Simulation summary

r²SCAN gives luberoite (Pt$_{5}$Se$_{4}$) a one-dimensional rms displacement of Pt atoms at 298 K of 0.067 Å and a one-dimensional rms displacement of Se atoms at 298 K of 0.071 Å. r²SCAN+rVV10 gives EuKPSe$_{4}$ [Pnma] a hole effective mass along b of 31 m_0.